r²SCAN gives a small electron polaron in SrP3 (C2/m) (remark: no self-trapped carrier was found) a self-trapping energy of 0.00 eV.

r²SCAN predicts that WRu2Ni (P4/mmm) (+1% uniaxial strain along [001]) has a lowest zone-center optical phonon frequency (negative if imaginary) of 110.8 cm^-1.

r2SCAN+rVV10 predicts that the (132) surface plane of Hg3TeS2 (Imm2) has a surface energy of 0.30 J/m².

r2SCAN+U predicts that the (010) surface plane of chromous orthosilicate (Fddd) (outermost layer CrO2, subsurface Si, from the bulk band edges) has a surface electron affinity of 3.33 eV.

r²SCAN predicts that Zr5InSb2 (I4/mcm) has a wavelength of the dip in reflectivity of 430 nm and a minimum reflectance of the dip of 38 %.

r²SCAN predicts that RhIrCuGe (F-43m) has an electronic density of states N(E_F) with SO coupling of 0.33 per eV per atom.

r2SCAN+rVV10 gives the Pb (111)–C40-type TaSi2 (0001) interface a reversible work per unit area to separate the interface into two free surfaces of 1.76 J/m², a min(W_sep, 2γ_metal) of 0.93 J/m², a θ_c of 0 ° and an interface spacing of 2.46 Å.

r²SCAN gives Na on the Hf site in hexagonal hafnium diboride (1 in 8) a substitutional energy of 4.44 eV.